Computed values

Calculations on NaGdFeH6 in F-43m, cubic with r²SCAN yield a volume magnetization μ0M of 1.02 T.